Computed values

Ag2GaAlTe4 [I-4], neutral Ga vacancy, Ga-rich by r2SCAN+rVV10 -> defect formation enthalpy ΔHf 2.8 eV
Mg2Pt5Au [Pbam], neutral Au vacancy, 32-atom cell, from the pure elements by PBEsol -> defect formation enthalpy ΔHf 1.6 eV
ordered In0.4Ga0.4Al0.2N [No. 8], neutral O_i center, 30-site supercell, all Δμ = 0 relative to the elemental phases by HSE06 (remark: doubtful: it includes the strain energy of another functional's geometry) -> defect formation enthalpy ΔHf 0.7 eV
PdCuSn4 [No. 69], neutral B_i center, 24-site supercell, all Δμ = 0 relative to the elemental phases by N12 (remark: doubtful: it includes the strain energy of another functional's geometry) -> defect formation enthalpy ΔHf 2.0 eV
BaPb2I6 [R-3m], neutral I vacancy (site 3 of 3), 36-atom cell, from the pure elements by MACE-MPA-0+D3(BJ) (machine-learned potential) -> defect formation enthalpy ΔHf 2.7 eV
Ni5Cu3 [No. 166], neutral Cu_Ni center (site 2 of 3), in the nickel-rich limit, using a cell of 32 atoms by SevenNet-0 (machine-learned potential) -> defect formation enthalpy ΔHf 0.0 eV
SrMgInAl2 [No. 44], neutral O_i center, 25-site supercell, all Δμ = 0 relative to the elemental phases by mBEEF (remark: doubtful: it includes the strain energy of another functional's geometry) -> defect formation enthalpy ΔHf -4.2 eV
Hf3Ti7Ga3Sb3 [No. 189], neutral Ga_Sb center, 32-site supercell, all Δμ = 0 relative to the elemental phases by PBEsol -> defect formation enthalpy ΔHf 0.2 eV
ordered In0.75Ga0.25Se0.5S0.5 [No. 156], neutral V_In center (site 5 of 6), 48-site supercell, all Δμ = 0 relative to the elemental phases by LDA (remark: doubtful: it includes the strain energy of another functional's geometry) -> defect formation enthalpy ΔHf 3.4 eV
ZrCu3 [No. 12], neutral Cu_Zr center (20-fold site), in the zirconium-rich limit, using a cell of 36 atoms by PBEsol -> defect formation enthalpy ΔHf 1.8 eV
K2Ti4O9 (potassium tetratitanate) [No. 12], neutral V_O center, under oxygen-rich conditions by r2SCAN -> defect formation enthalpy ΔHf 5.7 eV
Fe4Rh4Ni5 [No. 2], neutral V_Rh center, 26-site supercell, all Δμ = 0 relative to the elemental phases by MACE-MPA-0 (machine-learned potential) -> defect formation enthalpy ΔHf 1.7 eV
Y3CoAl3Si2 [No. 157], neutral Co_Al center, 27-site supercell, all Δμ = 0 relative to the elemental phases by r2SCAN -> defect formation enthalpy ΔHf 1.0 eV
Sr2Pt3PdAl4 [No. 115], neutral Pt_Al center (site 2 of 3), 30-site supercell, all Δμ = 0 relative to the elemental phases by vdW-DF2 (remark: doubtful: it includes the strain energy of another functional's geometry) -> defect formation enthalpy ΔHf 0.4 eV
Hf2Nb2CN3 [P2/m], neutral N-on-C antisite, 32-atom cell, from the pure elements by r2SCAN+SOC (remark: doubtful: it includes the strain energy of another functional's geometry) -> defect formation enthalpy ΔHf -1.7 eV
SrCo2Al9 [No. 191], neutral V_Co center, under cobalt-rich conditions by r2SCAN -> defect formation enthalpy ΔHf 2.2 eV